Calculated properties

Compound & Space group & Functional & Remark & Result \\
\hline
PtNi3Al4 & Pm & DFT (PBEsol) & - & unit cell volume (8 atoms) 101.1 Å³; volume per atom 12.64 Å³ \\
PtAgZn2 & Fm-3m & DFT (PBEsol) & - & unit cell volume 232.0 Å³; number of atoms in the cell 16 \\
InGaNSb & P3m1 & DFT (PBEsol) & - & unit cell volume 85.67 Å³; number of atoms in the cell 4; volume per atom 21.42 Å³ \\
InAu3O2 & Cmme & DFT (LDA) & doubtful: it relaxed to a cell whose proportions differ from the given one's by over 8% & unit cell volume 427.9 Å³; number of atoms in the cell 24 \\
CeTeO5 & C2/c & DFT (r2SCAN) & - & unit cell volume 397.0 Å³; number of atoms in the cell 28 \\
PbTi2HfO6 & P4/mmm & DFT (PBE) & - & unit cell volume (Z = 1) 117.9 Å³ \\
Na2HgSI & P4/mmm & DFT (r2SCAN) & - & unit cell volume (5 atoms) 152.2 Å³; volume per atom 30.44 Å³ \\
MoSi2-type TaNi2 & - & EAM (force field) & doubtful: it relaxed to a cell whose proportions differ from the given one's by over 8% & unit cell volume 76.39 Å³; number of formula units Z 2 \\
CuBi & P63/mmc & SevenNet-l3i5 (machine-learned potential) & - & unit cell volume 87.38 Å³; number of formula units Z 2; volume per atom 21.84 Å³ \\
La2MgAu4Al3 & P-4m2 & DFT (r2SCAN) & - & unit cell volume (10 atoms) 213.4 Å³ \\
Sc3Al2InN6 & Cm & SevenNet-0 (machine-learned potential) & - & unit cell volume 258.4 Å³; number of formula units Z 2 \\
Tl2PdCl3F & Amm2 & r²SCAN+rVV10 & - & unit cell volume (Z = 2) 364.0 Å³ \\